CaLa3Ni4O12 in P-42m was studied in r2SCAN meta-GGA, where its total spin moment equals 3.0 μB per formula unit.
Within r2SCAN meta-GGA, Sn2GeRuS4 in Cc is found to have a net magnetisation of 0.00 μB per formula unit.
Within r2SCAN meta-GGA, B20 rhodium monogermanide is found to have a magnetic moment of 0.00 μB/formula unit.
Cs16ClF15 in Fm-3m was studied in r2SCAN meta-GGA, where its net magnetic moment equals 0.00 μB per formula unit.
Within HSE06 hybrid DFT, MnCoZn2 in P4/mmm (remark: another spin order may be lower) is found to have a total magnetic moment of 5.81 μB per formula unit.
InNbO3 in C2/m was studied in HSE06 hybrid DFT, where its total spin moment equals 0.00 μB per formula unit.
Sc4InGa3 in Pmm2 was studied in r2SCAN meta-GGA, where its net magnetisation equals 0.58 μB per formula unit.
Cd2Ge2As3P in C2 was studied in r2SCAN+rVV10, where its magnetic moment per formula unit equals 0.00 μB.
CsGd(CO3)2 in P-1 was studied in r2SCAN meta-GGA, where its total magnetic moment equals 0.00 μB per formula unit.
Fe12NiPd3 in Pm-3m was studied in AM05 (remark: another spin order may be lower), where its total spin moment per formula unit equals 35.19 μB.
Li2TiO3 (lithium metatitanate) in Pmmn was studied in r2SCAN meta-GGA, where its total spin moment equals 0.00 μB/formula unit.
CuMn(HF2)2F2 in P21/c was studied in r2SCAN+U, where its magnetic moment per formula unit equals 4.0 μB.
Cr2P5O15 in P2/c was studied in r2SCAN+U, where its net moment equals 7.00 μB/formula unit.
Pt2CuAl in I4/mmm was studied in r2SCAN meta-GGA, where its total spin moment equals 0.00 μB per formula unit.
NbAu2 in P6/mmm was studied in GGA-PBE, where its net magnetic moment equals 0.00 μB per formula unit.
Cu12Hg5BeIn12S30 in Cm was studied in r2SCANh, where its net moment per formula unit equals 0.00 μB.
La16TiCu15Sb32 in I-42m was studied in r2SCAN+rVV10, where its total spin moment per formula unit equals 0.00 μB.
Within HSE06 hybrid DFT, IrNi4Ag in P3m1 (remark: another spin order may be lower) is found to have a total spin moment of 4.41 μB per formula unit.
Mn3FeZn12 in Im-3m was studied in GGA-PBEsol (remark: doubtful; another spin order may be lower), where its net moment equals 8.91 μB/formula unit.
rutile-type vanadium difluoride was studied in GGA-PBE, where its total magnetic moment per formula unit equals 0.00 μB.
FeCoAl2 in I41/amd was studied in DFT-LDA, where its magnetic moment equals 0.45 μB per formula unit.
Fe2PtCo in Cmmm was studied in DFT-LDA (remark: another spin order may be lower), where its net magnetic moment equals 7.10 μB/formula unit.
Within HSEsol, Eu2O2(SO4) (europium oxysulfate) in C2/c is found to have a net magnetic moment of 12.00 μB per formula unit.
Within r2SCAN meta-GGA, La2CrAl3 in P63/mmc (remark: other calculations of this phase find no net moment) is found to have a magnetic moment of 3.33 μB/formula unit.